When K2Ho2PaSe6 in C2/m is calculated with r2SCAN+rVV10, the μ_Pa (excl. 4f moments) is 0.96 Bohr magnetons.